r2SCAN predicts that Cs4Mg3CdF12 in R-3m has a unit cell volume (hexagonal axes) of 997.8 Å³ and a number of formula units Z of 3. r2SCAN predicts that CdIr2Se4 in P-3m1 has a unit cell volume (Z = 2) of 336.6 Å³ and a volume per atom of 24.04 Å³. r2SCAN+D3(BJ)-ATM gives Mg3IrAu2 in P4/mmm a unit cell volume (6 atoms) of 97.92 Å³. PBEsol predicts that Li2CaSiO4 in I-42m has a unit cell volume (Z = 2) of 162.6 Å³. r2SCAN gives Li2B11C3 in Pm a unit cell volume (Z = 1) of 115.5 Å³. SevenNet-0 (machine-learned potential) predicts that ScHfCo4 in F-43m has a unit cell volume (24 atoms) of 322.7 Å³. r2SCAN+rVV10 predicts that HfGeSe in P4/nmm has a unit cell volume of 111.8 Å³ and a number of atoms in the cell of 6. PET-OMAD-S (machine-learned potential) gives orthorhombic IrSi a unit cell volume (Z = 4) of 111.8 Å³. r2SCAN predicts that Ta4GeC2Sb2 in P-6m2 has a unit cell volume of 160.6 Å³, a number of formula units Z of 1 and a volume per atom of 17.84 Å³. PBEsol predicts that SnO2 in P6_222 has a unit cell volume (Z = 3) of 207.5 Å³. r2SCAN gives Ta7Ir6Cu in P4/mmm a unit cell volume of 219.8 Å³ and a number of formula units Z of 1. HSE06 gives Cd4S3Se in Pmmm a unit cell volume of 168.0 Å³, a number of formula units Z of 1 and a volume per atom of 20.99 Å³. PBE gives Mg2GeZnO4 in P2/m a unit cell volume of 86.35 Å³ and a number of atoms in the cell of 8. LDA predicts that Yb in Im-3m has a unit cell volume (2 atoms) of 66.12 Å³ and a volume per atom of 33.06 Å³. PET-OMat-S (machine-learned potential) predicts that Li3Ni2SbO6 in C2/m has a unit cell volume (24 atoms) of 230.8 Å³. r2SCAN gives tetragonal Mo5Si3 in I4/mcm a unit cell volume of 455.0 Å³ and a number of formula units Z of 4.